Ni2GaGe3 [C2221]
functional: r2SCAN
bulk modulus: 127 GPa

CuMoCo [P4/nmm]
functional: PET-OMat-S (machine-learned potential)
bulk modulus: 189 GPa

ZrTiPd [Cmcm]
functional: PBEsol
bulk modulus: 142 GPa

K₆Fr₂Te₃Se [Fmm2]
functional: PET-MAD-S 1.6 (machine-learned potential)
bulk modulus: 13 GPa

AlFe₃Mn₄ [Immm]
functional: r2SCAN
bulk modulus: 112 GPa

W₃Ge [Pm-3n]
functional: r2SCAN
bulk modulus: 283 GPa

Nb₂HfC₃ [Immm]
functional: r2SCAN
bulk modulus: 291 GPa

CrHf₂B₂ [P4/mbm]
functional: r2SCAN
bulk modulus: 192 GPa